[r2SCAN+U] CrGeO6Sb (P4_2nm), at T = 600 K: median free path (heat carriers) = 46 nm, median speed (heat carriers) = 4.2 km/s, median lifetime (heat carriers) = 8.8 ps
[r2SCAN] Na6P4W (P6_3mc), at T = 600 K: median free path (heat carriers) = 14 nm, median speed (heat carriers) = 2.3 km/s, median lifetime (heat carriers) = 5.3 ps
[r2SCAN+U+rVV10] Tl2Ni(H2P2O7)2·2H2O (P-1), at T = 300 K: median free path (heat carriers) = 1.9 nm, median speed (heat carriers) = 1.4 km/s, median lifetime (heat carriers) = 2.6 ps
[r2SCAN+rVV10] Cd2HgMgS4 (I-42m), at T = 300 K: median free path (heat carriers) = 42 nm, median speed (heat carriers) = 1.5 km/s, median lifetime (heat carriers) = 23 ps